First-principles data

Q: What does r2SCAN+U give for a double perovskite Ca₂NiO₆W(101̄) slab (outermost layer O, subsurface O)?
A: The sphere-integrated magnetic moment of the topmost nickel atoms is 1.61 Bohr magnetons.